Calculated properties

TiPt14Cu (P4/mmm); r²SCAN; V/N 15 Å³/atom
BaAl4Se7 (Pc); r²SCAN+rVV10 and r²SCAN; position of the strongest Raman peak 191 1/cm; integrated intensity of the strongest Raman line as a percentage of the total 49; Raman scattering efficiency of the most intense mode 1100 ×10⁻⁹ per cm per sr; Raman scattering efficiency dS/dΩ summed over all modes 2300 ×10⁻⁹ per cm per sr; ⟨ε∞⟩ 5.33
Y5Al3 (I4/mcm); r²SCAN; bandwidth of hyperbolic dispersion 0.00 eV; average interband ε₂ between 800 and 2500 nm 37
C7H6N4O4 (P-1); r²SCAN+rVV10; energy above the convex hull 545 meV per atom; cohesive energy of the solid 4.75 eV per atom; crystal density 1.78 g cm⁻³